Computed values

Compound & Theory & Valence offset (film less substrate) [eV] & Conduction offset (film less substrate) [eV] \\
\hline
P6$_{3}$mc GaN(11$\bar{2}$0)/Ibam Na$_{3}$AgO$_{2}$(001) & r2SCAN+rVV10 with HSE06 band edges & -0.39 & 0.51 \\
F-43m InSb(110) on Fm-3m NaCl(100) & r2SCAN+rVV10 with HSE06 band edges & 2.98 & -3.62 \\
P63/mmc MnTe(10-10) on I-42d AgAlSe2(110) & r2SCAN+rVV10 with HSE06 band edges & 0.79 & -0.46 \\
R$\bar{3}$m Sb$_{2}$Te$_{3}$(0001)/Cc Cu$_{2}$SiS$_{3}$(010) & r2SCAN+rVV10 with HSE06 band edges & 0.506 & -1.79 \\